DFT results

## K2NaIrF6 [Fm-3m]
DFT (LDA) results
unit cell volume (Z = 4): 543.4 Å³